DFT results

When As2 La4 O3 S6 (Iba2, orthorhombic) is calculated with r²SCAN, the bulk modulus B is 46 GPa.
When M'-LuTaO₄ is calculated with r²SCAN, the bulk modulus B is 134 GPa.